Simulation summary

Crystal  Space group  Functional  Convex hull distance ΔE_hull [meV atom⁻¹]  Cohesive energy [eV per atom]  Density of states at the Fermi energy [per eV per atom]  Band-structure Sommerfeld coefficient γ_band [mJ/(mol K²)]  Volumetric mass density [g/cm^3]  Formation energy with SOC [eV per atom]
Ta2Co2Pd  P4/mbm  r2SCAN  57  6.10  0.42  4.90  13.76  -0.215
Y5IrPd2  Pbam  r2SCAN  38  5.22  0.74  13.92  7.05  -0.718